{"compound": "Mg4ReGa", "space_group": "F-43m", "method": "PBE", "volume of the conventional unit cell (24 atoms) [Å³]": 450.9}
{"compound": "Ti5C4N", "space_group": "Immm", "method": "MACE-MPA-0 (machine-learned potential)", "volume of the conventional unit cell (Z = 2) [Å³]": 201.1}